Task: estimate the r2SCAN result for AgAu4Zn2 in I4/mmm.
Answer: mean imaginary part of the interband dielectric function from 800 to 2500 nm 54

Task: estimate the r2SCAN+rVV10 result for C4H16CaCl2N8O4 in P2_1/c.
Answer: electric field gradient Vzz at Ca 2.96 ×10²¹ V/m², EFG asymmetry parameter η at the Ca site 0.55, magnitude of CQ(Ca) 2.92 MHz, highest nuclear quadrupole resonance frequency of calcium 0.606 MHz, electric field gradient Vzz at Cl 1.97 ×10²¹ V/m² and EFG asymmetry parameter η at the Cl site 0.85

Task: estimate the r2SCAN result for Na4Zr2Ge3O12 in R-3c.
Answer: density of states effective mass for electrons 0.49 m_e, effective conduction band density of states (300 K) 8.7e+18 cm⁻³, energy separation to the next conduction band 0.34 eV, hole effective mass mh* 2.8 m_e, density of states effective mass of holes 2.9 m_e and effective density of states in the valence band at 300 K 1.3e+20 cm⁻³

Task: estimate the HSE06 result for In2Te in Cmcm.
Answer: bandgap calculated with spin–orbit coupling (SOC) 0.00 eV

Q: What does r2SCAN give for Hf2TiPtN in P4/mmm?
A: The volume per atom is 15.6 Å³/atom.

Q: What does r2SCAN+SOC give for Sc2AsTe in R3m?
A: The near-Fermi-level density of states (DOS, window half-width ≈ 0.2 eV) is 0.557 states/eV per atom and the avg. Fermi velocity vF is 3.314 10⁵ m/s.

Task: estimate the r2SCAN result for UGeS in P4/nmm.
Answer: electric field gradient Vzz at Ge -21.3 ×10²¹ V/m², EFG asymmetry parameter η at the Ge site 0.00, magnitude of CQ(Ge) 101 MHz, highest nuclear quadrupole resonance frequency of germanium 16.8 MHz, electric field gradient Vzz at S -0.93 ×10²¹ V/m² and EFG asymmetry parameter η at the S site 0.00

Q: What does r2SCAN give for the Mn2Co4SiAs (001) surface in P2_1/m?
A: The surface energy σ is 1.67 J/m^2.